| crystal | symmetry | functional | result |
|---|---|---|---|
| In2GaAl2As5 | #119 | PET-OMAD-S (machine-learned potential) | unit cell volume 498.2 Å³; number of formula units Z 2 |
| Li2HfMoO4 | P-6m2 | DFT (PBE) | unit cell volume 80.04 Å³; number of formula units Z 1; volume per atom 10.00 Å³ |
| BaAuGe3 | #107 | DFT (r2SCAN) | unit cell volume (10 atoms) 227.2 Å³ |
| In6Ga6S6Te5Se | #157 | PET-OMat-S+D3(BJ) (machine-learned potential) | unit cell volume 662.1 Å³; number of atoms in the cell 24 |
| Sc2SnSb | #166 | DFT (r2SCAN) | unit cell volume (hexagonal axes) 306.0 Å³; number of atoms in the cell 12; volume per atom 25.50 Å³ |
| CdSnSeTe | R3m | WC | unit cell volume (hexagonal axes, 12 atoms) 325.9 Å³ |
| moschelite (HgI) | #139 | vdW-DF3-opt2 | unit cell volume (8 atoms) 281.0 Å³ |
| Zr3Sn | #225 | DFT (r2SCAN) | unit cell volume (16 atoms) 354.0 Å³ |
| WMoSe2Te2 | P3m1 | optB88-vdW | unit cell volume 146.5 Å³; number of atoms in the cell 6; volume per atom 24.42 Å³ |
| HfZrNb2O8 | #6 | DFT (PBEsol) | unit cell volume 131.0 Å³; number of formula units Z 1; volume per atom 10.92 Å³ |
| Sr3Se2O9 | #194 | DFT (r2SCAN) | unit cell volume (28 atoms) 350.0 Å³; volume per atom 12.50 Å³ |
| CsNa2F3 | #71 | DFT (r2SCAN) | unit cell volume 207.3 Å³; number of atoms in the cell 12 |
| LaScAl2O6 | #155 | DFT (PBE) | unit cell volume (hexagonal axes) 315.6 Å³; number of atoms in the cell 30; volume per atom 10.52 Å³ |
| MgCd2HgO4 | #160 | DFT (r2SCAN) | unit cell volume (hexagonal axes, 24 atoms) 368.9 Å³ |
| LaBiMn4O12 | #162 | r2SCAN+U | unit cell volume (Z = 1) 205.4 Å³ |
| Ba3LaZr2Ti2N8 | #12 | r2SCAN+rVV10 | unit cell volume (Z = 4) 1048 Å³; volume per atom 16.38 Å³ |
| Zr4C2PSe | P-6m2 | DFT (PBEsol) | unit cell volume (Z = 1) 125.4 Å³ |
| fluorite-type SiO2 | Fm-3m | DFT (LDA) | unit cell volume 92.59 Å³; number of atoms in the cell 12 |
| Ta2MoO8 | #35 | DFT (PBEsol) | unit cell volume (22 atoms) 303.0 Å³ |
| YB6 | Pm-3m | revTPSS | unit cell volume (7 atoms) 67.97 Å³ |
| CaCoNiGa2 | #131 | DFT (PBEsol) | unit cell volume 160.7 Å³; number of atoms in the cell 10 |
| HgGaSbTe | #160 | r2SCAN+D3(BJ) | unit cell volume (hexagonal axes) 376.3 Å³; number of atoms in the cell 12 |
| Bi2Se3 | #58 | DFT (r2SCAN) | unit cell volume 948.3 Å³; number of formula units Z 6 |
| Cs2HfBrCl5 | #107 | r2SCAN+rVV10 | unit cell volume (18 atoms) 560.0 Å³; volume per atom 31.11 Å³ |
| C7H7ClO4 | #2 | HSE06+D3(BJ) | unit cell volume 393.9 Å³; number of atoms in the cell 38; volume per atom 10.37 Å³ |
| Ba2BiTaO6 | #225 | DFT (LDA) | unit cell volume 613.3 Å³; number of atoms in the cell 40 |
| Ti2Ta2VC5 | #139 | DFT (r2SCAN) | unit cell volume 207.2 Å³; number of atoms in the cell 20; volume per atom 10.36 Å³ |
| TiW2Al | #123 | PET-OMAD-S (machine-learned potential) | unit cell volume (Z = 1) 61.54 Å³ |
| Li4Pd3Si | #155 | DFT (r2SCAN) | unit cell volume (hexagonal axes) 693.6 Å³; number of atoms in the cell 48 |
| Li3Ba2MgSb4 | #115 | r2SCAN+rVV10 | unit cell volume (Z = 1) 275.4 Å³; volume per atom 27.54 Å³ |
| Sc2Ta3Hg2C4 | #166 | DFT (r2SCAN) | unit cell volume (hexagonal axes, 33 atoms) 468.9 Å³ |
| RbLaTl2I6 | #146 | DFT (PBEsol) | unit cell volume (hexagonal axes, Z = 3) 1438 Å³ |